[HSE] SrTaP₂O₈ (space group C2/m): volume of the unit cell (Z = 2) = 331.0 Å³
[GGA-PBEsol] In2NAs (space group P3m1): volume of the unit cell (Z = 1) = 85.05 Å³
[SOGGA] KLiO (space group F-43m): volume of the unit cell (Z = 4) = 191.8 Å³
[r²SCAN] ThMnB4 (space group Pbam): volume of the unit cell (24 atoms) = 259.7 Å³
[GGA-PBEsol] CaGeTe₂ (space group P1): volume of the unit cell (4 atoms) = 117.8 Å³
[r²SCAN] InGeO (space group R3̄m): volume of the unit cell (hexagonal axes, 18 atoms) = 375.3 Å³
[r²SCAN] Ca₂Po₅Te (space group P4/mmm): volume of the unit cell = 289.6 Å³, number of formula units Z = 1
[r²SCAN] CoInSb (space group F4̄3m): volume of the unit cell = 232.3 Å³, number of atoms in the cell = 12
[GGA-PBEsol] BiSb₃ (space group R3̄m): volume of the unit cell (hexagonal axes) = 753.0 Å³, number of formula units Z = 6
[r2SCAN+D3] tetrahedrite Cu₁₂Sb₄S₁₃: volume of the unit cell = 1070 Å³, number of atoms in the cell = 58, volume per atom = 18.45 Å³
[r²SCAN] boron triiodide (space group P6₃/m): volume of the unit cell = 340.1 Å³, number of formula units Z = 2, volume per atom = 42.51 Å³
[LDA] K₂GeWF₁₂ (space group Cmmm): volume of the unit cell (32 atoms) = 471.8 Å³
[HSE] Cs₄Au₂PBi (space group Amm2): volume of the unit cell (16 atoms) = 649.7 Å³, volume per atom = 40.60 Å³
[PET-OMat-S (machine-learned potential)] Rb₄GaI₅ (space group I4): volume of the unit cell (Z = 2) = 999.8 Å³, volume per atom = 49.99 Å³
[rev-vdW-DF2] ordered Sn₀.₇₅Ge₀.₂₅O (space group Cm): volume of the unit cell (32 atoms) = 552.3 Å³
[PBEsol+D3] B1 zinc oxide: volume of the unit cell = 76.40 Å³, number of atoms in the cell = 8, volume per atom = 9.550 Å³
[GGA-PBEsol] FePdNi₃ (space group Cmcm): volume of the unit cell = 229.8 Å³, number of formula units Z = 4
[SevenNet-0 (machine-learned potential)] LaMnFeIr2As12 (space group P-1): volume of the unit cell = 309.2 Å³, number of formula units Z = 1
[GGA-PBEsol] ordered Si₀.₅Sn₀.₅ (space group P3m1): volume of the unit cell (6 atoms) = 167.7 Å³, volume per atom = 27.95 Å³
[MS-B86bl] SrAuP (space group Cmcm): volume of the unit cell = 282.4 Å³, number of formula units Z = 4
[SCAN] ZrAuIn (space group F-43m): volume of the unit cell (Z = 4) = 265.1 Å³, volume per atom = 22.09 Å³
[r²SCAN] calcium orthovanadate (space group C2/m): volume of the unit cell = 337.8 Å³, number of atoms in the cell = 26
[r²SCAN] Ta₂Nb₂C₃ (space group C2/m): volume of the unit cell = 174.8 Å³, number of atoms in the cell = 14
[GGA-PBEsol] lead pyrotantalate (space group C2/m): volume of the unit cell (Z = 2) = 396.6 Å³
[PBE0] beta-HfB₂O₅: volume of the unit cell = 271.0 Å³, number of formula units Z = 4
[SevenNet-0 (machine-learned potential)] PbHfO3 (space group Pnma): volume of the unit cell = 282.8 Å³, number of atoms in the cell = 20, volume per atom = 14.14 Å³
[GGA-PBEsol] ordered HgS₀.₂₅Te₀.₇₅ (space group P4̄3m): volume of the unit cell (8 atoms) = 257.6 Å³
[r2SCAN+rVV10] Ba₂ZnS₃ (space group Pnma): volume of the unit cell (Z = 4) = 634.2 Å³, volume per atom = 26.42 Å³
[PET-OMAD-S (machine-learned potential)] wurtzite zinc sulfide: volume of the unit cell = 76.90 Å³, number of atoms in the cell = 4, volume per atom = 19.23 Å³
[r²SCAN] W₅Cr (space group Cmmm): volume of the unit cell (12 atoms) = 182.9 Å³
[r²SCAN] Cu2CdSiSeS3 (space group Pmn21): volume of the unit cell = 317.4 Å³, number of formula units Z = 2
[r²SCAN] Sr₄Ca₄Ti₃Ge₅O₂₄ (space group I4₁/a): volume of the unit cell = 2094 Å³, number of atoms in the cell = 160, volume per atom = 13.09 Å³